When Ag$_2$Fe$_2$Cl$_7$ (P2$_1$) is calculated with r²SCAN+U+rVV10, the formation energy from the elements is -0.88 eV/atom.
We ran r²SCAN on Ru2Ga13 (P-1) and found that its shortest Ru–Ga bond length is 2.44 Å and its distance between nearest gallium atoms is 2.55 Å.